Calculated properties

Pd2AuTl intermetallic [Fm-3m] | PET-MAD-S 1.6 (machine-learned potential) | unit cell volume (16 atoms): 278.0 Å³